First-principles data

With r²SCAN+rVV10, we obtain for LiK2SbI6 (R3) an energy above hull of 41 meV/atom, a cohesive energy of 2.56 eV/atom, a density of 4.06 g/cm³ and a formation energy with spin-orbit coupling of -1.051 eV/atom.
With DFT-r2SCAN, we obtain for Y2CS (R-3m) an energy above hull of 0.0 meV/atom, a cohesive energy of 6.24 eV/atom and a density of 4.83 g/cm³.
Calculations on ordered AgTe0.5S0.5 (P21) with DFT-r2SCAN yield an energy above hull of 69 meV/atom, a cohesive energy of 2.77 eV/atom, a density of 6.35 g/cm³ and a formation energy with spin-orbit coupling of -0.023 eV/atom.
Calculations on Y2TlCsS4 (P-6m2) with r²SCAN+rVV10 yield an energy above hull of 2 meV/atom, a cohesive energy of 4.97 eV/atom, a density of 4.92 g/cm³ and a formation energy with spin-orbit coupling of -1.938 eV/atom.
Calculations on Sn7Cu4S16 (R3m) with DFT-r2SCAN yield an energy above hull of 13 meV/atom, a cohesive energy of 3.63 eV/atom, a density of 4.64 g/cm³ and a formation energy with spin-orbit coupling of -0.452 eV/atom. Experimentally, Sn7Cu4S16 (trigonal, R-3m) has a density of 4.697 g/cm³ (single crystal, calculated from X-ray cell).
Calculations on BeCaKBr5 (C2/c) with r²SCAN+rVV10 yield an energy above hull of 34 meV/atom, a cohesive energy of 3.57 eV/atom and a density of 3.26 g/cm³.
Calculations on Tl3NaF6 (Fm-3m) with DFT-r2SCAN yield an energy above hull of 0.0 meV/atom, a cohesive energy of 3.47 eV/atom, a density of 7.38 g/cm³ and a formation energy with spin-orbit coupling of -2.156 eV/atom.
With DFT-r2SCAN, we obtain for GaAg3S3 (P21/c) an energy above hull of 39 meV/atom, a cohesive energy of 3.28 eV/atom and a density of 5.64 g/cm³.